Computed values

Crystal, Symmetry, Method, Directionally averaged linear coefficient of thermal expansion (CTE) at 300 K [ppm/K], Mean Gruneisen parameter ⟨γ⟩ (300 K), C_p at 300 K [J/(mol K)], S(298.15 K) [J/(mol K)]
NbIr3, R-3m, PET-OMAD-S (machine-learned potential), 6.122, 2.070, 96.32, 135.80
A15 Nb3Au, -, PBEsol, 7.502, 1.909, 100.48, 149.28